Computed values

formula, symmetry, method, result
Sn4SiGe5, Imm2, LDA, unit-cell volume (20 atoms) 532.8 Å³; volume per atom 26.64 Å³
NiCo5HfGe6, Cmm2, SevenNet-l3i5 (machine-learned potential), unit-cell volume (26 atoms) 345.2 Å³
AgTi2, I4/mmm, optB88-vdW, unit-cell volume 102.7 Å³; number of atoms in the cell 6
trigonal Se, -, r2SCAN+D3(BJ), unit-cell volume 81.04 Å³; number of atoms in the cell 3